Simulation summary

crystal & symmetry & case & theory & result \\
\hline
BaPd3Zn2 & P6/mmm & - & r2SCAN meta-GGA & volume per atom 19 Å3/atom \\
Sc$_{x}$Y$_{1-x}$AlO$_{3}$ (x = 0.125) & Pnma & random-alloy phase & HSE06 hybrid DFT & computed E$_{g}$ (with SOC) 6.64 eV \\
Au$_{2}$Ta$_{3}$ & I4/mmm & - & r2SCAN meta-GGA & enthalpy of formation -0.2 eV atom⁻¹ \\
Pt$_{5}$MnSi & P4/mmm & - & r2SCAN meta-GGA & CIELAB lightness L* 81; CIELAB a* 1; CIELAB yellow-blue coordinate b* 0.00; metric chroma C*$_{ab}$ 1 \\
Ga$_{3}$Ir$_{3}$Fe$_{3}$Ti$_{2}$Hf & Imm2 & - & GGA-PBEsol & enthalpy of formation -0.6 eV atom⁻¹ \\
SrLiN & P4$_{2}$/mmc & at 600 kelvin & r2SCAN meta-GGA & cubic-to-harmonic force ratio in percent at classical thermal displacements 26; four-phonon share of heat-carrying phonon scattering in per cent 13; percentage contribution of tunneling to thermal conductivity 7 \\
PuAgLi$_{2}$Cl$_{6}$ & R3 & - & r2SCAN meta-GGA & enthalpy of formation -1.9 eV atom⁻¹ \\
Ga$_{3}$Pt$_{4}$LaSr$_{2}$ & P-4m2 & - & r2SCAN meta-GGA & enthalpy of formation -0.9 eV atom⁻¹ \\
GaInAuLa & F-43m & - & r2SCAN meta-GGA & In 5s electron count per atom (filled states) 1.1; centroid of the occupied In 5s PDOS (E$_{F}$ = 0) -5.61 eV; In 5p electron count per atom (filled states) 2.0; centroid of the occupied In 5p PDOS (E$_{F}$ = 0) -3.00 eV; Ga 4s electron count per atom (filled states) 1.3; centroid of the occupied Ga 4s PDOS (E$_{F}$ = 0) -5.81 eV \\
Ti2InN & P63/mmc & - & r2SCAN meta-GGA & magnitude of C$_{Q}$(In) 413 MHz; highest pure quadrupole resonance frequency of indium 68.8 MHz; EFG V$_{zz}$ (N) -0.04 ×10²¹ V/m²; EFG asymmetry parameter η at the N site 0.00; magnitude of C$_{Q}$(N) 0.021 MHz; highest pure quadrupole resonance frequency of nitrogen 0.016 MHz \\
KCOF3 & P21/c & - & HSE06+D3 & computed direct gap E$_{g}$^dir 8.55 eV; mass per unit volume 2.49 g/cc; energy relative to competing phases 22 meV per atom \\
PbMnWO6 & P312 & spins parallel & LDA+U & magnetization M 0.3 μB per atom \\